Formula	Functional	Ni spin moment [Bohr magnetons]
columbite Nb2NiO6	r2SCAN+rVV10	1.63